Computed values

We ran MN15-L on Zr3Pd3Al2Ga (Amm2) and found that its R(589 nm) is 58.83 %, its refractive index at 589 nm is 3.525, its extinction coefficient at 589 nm is 3.711, its refractive index at 193 nm is 1.337 and its extinction coefficient at 193 nm is 2.108.
When orthorhombic ordered Sn0.5Si2.5C (Pmm2, No. 25) is calculated with DFT (PBEsol), the R(589 nm) is 65.36 %, the refractive index at 589 nm is 3.422, the extinction coefficient at 589 nm is 4.468, the refractive index at 193 nm is 0.793 and the extinction coefficient at 193 nm is 2.631.
When rhombohedral Hf3SnSe8 (R-3m, No. 166) is calculated with DFT-LDA, the R(589 nm) is 35.26 %, the refractive index at 589 nm is 2.945, the extinction coefficient at 589 nm is 1.623, the refractive index at 193 nm is 1.825 and the extinction coefficient at 193 nm is 2.226.
We ran DFT (PBEsol) on tetragonal NaCu2AsSe4 (P-42m, No. 111) and found that its R(589 nm) is 32.41 %, its refractive index at 589 nm is 2.068, its extinction coefficient at 589 nm is 1.681, its refractive index at 193 nm is 1.594 and its extinction coefficient at 193 nm is 1.713.
When hexagonal MgPtGa (P63/mmc, No. 194) is calculated with r2SCAN meta-GGA, the R(589 nm) is 73.77 %, the refractive index at 589 nm is 1.287, the extinction coefficient at 589 nm is 3.795, the refractive index at 193 nm is 1.349 and the extinction coefficient at 193 nm is 1.580.